First-principles data

InAlN2 (space group R3m) by PET-OMat-S (machine-learned potential) => cell volume V (hexagonal axes, 12 atoms) 159.0 Å³
Na3BO3 (space group Imm2) by r²SCAN => cell volume V 172.9 Å³, number of formula units Z 2, volume per atom 12.35 Å³
AgZn4Ga (space group C2/m) by r²SCAN => cell volume V (Z = 2) 187.1 Å³
Fe2Ti3Sb(PO4)6 (space group P1) by r²SCAN+U => cell volume V (Z = 1) 447.8 Å³
Cd2Zn2SSe3 (space group P3m1) by DFT-LDA => cell volume V 187.6 Å³, number of atoms in the cell 8
TiIrCu4 (space group F-43m) by r²SCAN-L => cell volume V 304.4 Å³, number of atoms in the cell 24
HfZr (space group R-3m) by r²SCAN => cell volume V (hexagonal axes) 136.9 Å³, number of formula units Z 3
K3P (space group Fm-3m) by GGA-PBEsol => cell volume V (Z = 4) 482.6 Å³
CdO (space group Fm-3m) by r²SCAN => cell volume V 104.2 Å³, number of formula units Z 4, volume per atom 13.03 Å³
SiB4S4 (space group I-4) by r²SCAN+rVV10 => cell volume V 237.6 Å³, number of atoms in the cell 18, volume per atom 13.20 Å³
Ta2WMo3 (space group P4/mmm) by GGA-PBEsol => cell volume V 96.36 Å³, number of formula units Z 1
AuAlGeSe4 (space group I-4) by r²SCAN => cell volume V 349.1 Å³, number of atoms in the cell 14, volume per atom 24.93 Å³